Simulation summary

In the lab, NbSe3 (P21/m) shows a plasma energy of 1.15 eV (along chain direction). At the DFT (PBEsol) level, NbSe3 (P2_1/m, No. 11) shows an ω_p of 1.7 eV, a ⟨v_F²⟩^(1/2) of 0.37 ×10⁶ m/s, a logarithmic average phonon frequency ω_log of 13 meV, an Allen–Dynes root-mean-square phonon frequency ω_2 of 16 meV, a product λ⟨ω²⟩ of electron-phonon coupling strength and mean-square phonon energy of 130 meV² and a phonon energy at which the cumulative electron-phonon coupling λ(ω) reaches half its total of 11 meV. At the DFT (r2SCAN) level, Sr3Ga2Si4 (C2/m, No. 12) (remark: metallic, and in good metals electrons carry most of the heat) shows a Pugh ratio (K/G) of 1.45, a longitudinal speed of sound of 5.05 km s⁻¹, a transverse acoustic velocity of 3.02 km s⁻¹, an average sound speed v_avg of 3.35 km s⁻¹, a Debye characteristic temperature of 348 K and a κ_L,min of 0.75 W m-1 K-1. According to hybrid DFT (HSE06), MgZn3Se3Te (Amm2, No. 38) (biaxial ε_∥ = +1.5%, (001) plane) has a computed minimum direct band gap of 2.182 eV. According to DFT (r2SCAN), LaYNiPd (Amm2, No. 38) has a formation energy per atom of -0.57 eV atom⁻¹. According to PET-OMat-S (machine-learned potential), ZnTlAsSe (R3m, No. 160) has an arithmetic mean of the Voigt and Reuss shear moduli of 20.48 GPa, a Hill Young's modulus E_H of 53.19 GPa, an elastic stiffness constant C11 of 76.91 GPa, an elastic stiffness constant C12 of 31.51 GPa, an elastic stiffness constant C13 of 24.24 GPa and an elastic stiffness constant C33 of 82.77 GPa. According to SCAN, CsGeB3O7 (Pna2_1, No. 33) has a formation energy per atom of -2.41 eV atom⁻¹. At the r2SCAN+rVV10 level, non-crystalline Te0.45Ge0.3Sb0.13As0.12 (remark: a learned potential made the glass) shows a density of 5.51 g cm⁻³. According to PET-MAD-S 1.6 (machine-learned potential), Ba2Pt2InSnGe4 (P4mm, No. 99) (superlattice with 2/2 periodicity) has a V/N of 23.5 Å³ per atom.